At the r2SCAN level, BaScF5 (space group C2/c, no. 15) shows an energy above the convex hull of 32 meV/atom, a cohesive energy (E_coh) of 5.74 eV atom⁻¹ and a mass density of 4.83 g/cc.
At the r2SCAN level, ordered Hf0.75Ti0.25Si (space group Pm, no. 6) shows a Re(ε) at 633 nm of 0.92 and an imaginary part of the relative permittivity at 633 nm of 19.
According to HSE06, BaFe2O4 (space group P6_322, no. 182) has an optical permittivity ε_opt of 3.87, a refraction index of 1.97, an optical birefringence of 0.036, a sub-gap reflectivity R of 0.106 and an electronic polarizability of 13.3 Å³ per formula unit.
According to RPA+ on r2SCAN's orbitals, vacancy-assisted diffusion of substitutional titanium on indium sites in bixbyite In2O3 (doubly negative) (remark: The lowest form's or the saddle's largest moves, in the smaller cell and then in HSE06, add up to over 0.8 Å, so HSE06's value is less sure; this method missed its lab check) has a three-dimensional diffusion barrier of 2.66 eV.
According to r2SCAN+rVV10 with HSE06 band edges, Br on Se's site in RbAgSe4 (space group P212121) (site 4a at 0.19 0.86 0.1) has an emission bandwidth at room temperature for hole capture by a center of charge -1 of 0.36 eV.
According to r2SCAN, full-Heusler ScAu2Al has a cell volume per atom of 17.6 Å³/atom.
According to r2SCAN, YPd5Ge (space group P4/mmm, no. 123) has a 4p orbital population per Ge atom (occupied states) of 2.7 and a band center ε_4p − E_F of occupied Ge states of -4.03 eV.
According to PET-MAD-S 1.6 (machine-learned potential), CaCu2Si (space group P6_3/mmc, no. 194) has a ΔH_f of -0.35 eV atom⁻¹.
Measurements on Rb3BiCl6 (phase not stated) find a density of 3.24 g/cm³ (298 K, pycnometry). According to r2SCAN+rVV10, Rb3BiCl6 (space group P2_1/c, no. 14) has an energy above the convex hull of 20 meV/atom, a cohesive energy (E_coh) of 3.20 eV atom⁻¹, a mass density of 3.33 g/cc and a formation energy E_f calculated with spin–orbit coupling (SOC) of -1.868 eV atom⁻¹.
According to PBEsol+SOC, Co9ZnGa2 (space group P4/mmm) has a net magnetic moment μ of 1.04 Bohr magnetons per atom.
Measurements on Sc2Se3 (Fddd) find a cohesive energy of 4.91 eV per atom (heats of formation). Measurements on Sc2Se3 (Sc2S3 type, orthorhombic, Fddd) find a density of 4.55 g/cm³ (298 K). According to r2SCAN, Sc2Se3 (space group R-3c, no. 167) has a mass density of 4.47 g/cc, an energy above the convex hull of competing phases of 46 meV/atom and a cohesive energy (E_coh) of 5.05 eV atom⁻¹.
According to Boltzmann equation in PET-MAD, on a structure that the potential relaxed and DFT didn't, Ca5Si2N6 (space group C2/m, no. 12) (temperature: 300) has a MLIP-BTE ⟨κ_lat⟩ at room temperature of 1.99 W m⁻¹ K⁻¹, a κ_ph at room temperature along the most thermally conductive direction, from the BTE using a machine learning potential (MLP) of 2.55 W m⁻¹ K⁻¹, a lattice contribution to the thermal conductivity at room temperature, minimized over direction (Boltzmann equation, ML interatomic potential) of 1.48 W m⁻¹ K⁻¹, a lattice thermal conductivity anisotropy ratio κ_max/κ_min at room temperature (BTE, machine-learned potential) of 1.72, an orientation-averaged phonon thermal conductivity at room temperature excluding phonon-isotope scattering (BTE with MLIP force constants) of 2.00 W m⁻¹ K⁻¹ and an average phonon linewidth-to-frequency ratio at room temperature from the Boltzmann transport equation with a machine-learned interatomic potential of 3.65 %.
At the r2SCAN+rVV10 level, SnH6C2OSF2 (space group P-1, no. 2) shows an average Bader charge of Sn of 1.55 e, an average Bader charge of H of 0.09 e, an average Bader charge of C of -0.22 e, an average Bader charge of O of -1.35 e, an average Bader charge of S of 1.25 e and an average Bader charge of F of -0.79 e.
At the r2SCAN+U level, In11CrMo12O48 (space group Cmmm, no. 65) shows a rigidity modulus of 90 GPa and an elastic modulus (E) of 236 GPa.
According to HSE06, a tin atom occupying a gallium lattice site paired with the gallium vacancy in InGaZnO4 (space group P2/m, no. 10) (ordered alloy) (remark: v_Ga can rearrange into a lower defect) has a pairing energy (Sn_Ga (q = +1) + V_Ga (q = -3) ⇌ (Sn_Ga–V_Ga) (q = -2), positive means attraction) of 1.43 eV.
At the r2SCAN level, Sc4NiBi2 (space group I4/mcm) shows a Sc 3d contribution to N(E_F) in states per eV per Sc atom of 0.25, a Ni 3d contribution to N(E_F) in states per eV per Ni atom of 0.019, a Bi 6s contribution to N(E_F) in states per eV per Bi atom of 0.001 and a Bi 6p contribution to N(E_F) in states per eV per Bi atom of 0.014.